Calculated properties

With r²SCAN, we obtain for tetragonal KRh<sub>2</sub>HgPb<sub>5</sub> in I4/mcm a cell volume V (36 atoms) of 1020 Å³ and a volume per atom of 28.33 Å³.

Calculations on tetragonal Ba<sub>2</sub>PbHfO<sub>6</sub> in P4/mmm with SevenNet-0 (machine-learned potential) yield a volume of the conventional unit cell of 156.3 Å³, a number of atoms in the cell of 10 and a volume per atom of 15.63 Å³.